r2SCAN predicts that monoclinic Y4COS2 (No. 10) has an interband ε2 (0.5 eV) of 24, an interband ε2 (0.75 eV) of 15, an interband ε2 (1 eV) of 13, an interband ε2 (1.25 eV) of 7.1, an interband ε2 (1.5 eV) of 5.3 and an interband ε2 (2 eV) of 2.4. r2SCAN+rVV10 gives BaSrIrSi (R3m) an interband ε2 (3 eV) of 5.9 and an interband ε2 (5 eV) of 3.4. r2SCAN predicts that LaAg8In3 (P3m1) has an interband ε2 (3 eV) of 6.8 and an interband ε2 (5 eV) of 3.7. r2SCAN+rVV10 predicts that rhombohedral Sr3CaY3Te8 (No. 166) has an interband ε2 (0.5 eV) of 0.16, an interband ε2 (0.75 eV) of 0.09, an interband ε2 (1 eV) of 1.2, an interband ε2 (1.25 eV) of 0.32, an interband ε2 (1.5 eV) of 0.10 and an interband ε2 (2 eV) of 0.40. r2SCAN predicts that Li2RhPtCd2In2 (P-4m2) has an interband ε2 (3 eV) of 9.5 and an interband ε2 (5 eV) of 5.3. r2SCAN predicts that tetragonal SrScPt2Zn (No. 119) has an interband ε2 (3 eV) of 11 and an interband ε2 (5 eV) of 7.9. r2SCAN predicts that tetragonal MgPt12In3 (No. 123) has an interband ε2 (0.5 eV) of 45, an interband ε2 (0.75 eV) of 37, an interband ε2 (1 eV) of 33, an interband ε2 (1.25 eV) of 26, an interband ε2 (1.5 eV) of 28 and an interband ε2 (2 eV) of 41. r2SCAN predicts that tetragonal Y3RuPd2 (No. 123) has an interband ε2 (0.5 eV) of 39, an interband ε2 (0.75 eV) of 42, an interband ε2 (1 eV) of 36, an interband ε2 (1.25 eV) of 29, an interband ε2 (1.5 eV) of 18 and an interband ε2 (2 eV) of 13.